Task: estimate the r²SCAN+rVV10 result for defect chalcopyrite HgIn₂Te₄.
Answer: cell volume V 492.1 Å³, number of formula units Z 2 and volume per atom 35.15 Å³

Q: What does r²SCAN+rVV10 give for Na3Ni11Co3O28 [P1]?
A: The cell volume V is 511.6 Å³, the number of formula units Z is 1 and the volume per atom is 11.37 Å³.